Computed values

At the r2SCAN+U level, Pu2Cl3F2 (C2/m) shows an energy separation between the spin-up and spin-down valence band maxima of 4.10 eV and an absolute difference between majority- and minority-spin CBM energies of 1.69 eV.
At the r2SCAN+U level, SrV6O11 (P21/m) shows an energy separation between the spin-up and spin-down valence band maxima of 0.16 eV and an absolute difference between majority- and minority-spin CBM energies of 0.73 eV.
At the DFT (r2SCAN) level, tetragonal LiYbF4 shows an energy separation between the spin-up and spin-down valence band maxima of 1.02 eV and an absolute difference between majority- and minority-spin CBM energies of 5.83 eV.
According to r2SCAN+U, Ba2PdPuO6 (R-3) has an energy separation between the spin-up and spin-down valence band maxima of 0.92 eV and an absolute difference between majority- and minority-spin CBM energies of 0.25 eV.
At the r2SCAN+rVV10 level, EuAtBr (Pnma) shows an energy separation between the spin-up and spin-down valence band maxima of 2.05 eV and an absolute difference between majority- and minority-spin CBM energies of 0.45 eV.
According to r2SCAN+U, Ge2VO6 (P2_1/c) has an energy separation between the spin-up and spin-down valence band maxima of 1.50 eV and an absolute difference between majority- and minority-spin CBM energies of 0.71 eV.
At the r2SCAN+U level, Cs3SrNp2O9 (P3m1) shows an energy separation between the spin-up and spin-down valence band maxima of 0.01 eV and an absolute difference between majority- and minority-spin CBM energies of 0.05 eV.
At the r2SCAN+U+rVV10 level, FeC6O4Cl2·3H2O (C2/c) shows an energy separation between the spin-up and spin-down valence band maxima of 0.61 eV and an absolute difference between majority- and minority-spin CBM energies of 0.06 eV.
At the DFT (r2SCAN) level, Sm7VO4Se8 (Pbam) shows an energy separation between the spin-up and spin-down valence band maxima of 0.73 eV and an absolute difference between majority- and minority-spin CBM energies of 0.50 eV.
According to r2SCAN+rVV10, Cs2MgPu2Se6 (C2/m) has an energy separation between the spin-up and spin-down valence band maxima of 0.49 eV and an absolute difference between majority- and minority-spin CBM energies of 1.40 eV.
According to r2SCAN+rVV10, La6PdCl11 (C2/m) has an energy separation between the spin-up and spin-down valence band maxima of 0.48 eV and an absolute difference between majority- and minority-spin CBM energies of 0.14 eV.
At the DFT (r2SCAN) level, elpasolite Cs2KEuF6 shows an energy separation between the spin-up and spin-down valence band maxima of 2.09 eV and an absolute difference between majority- and minority-spin CBM energies of 3.73 eV.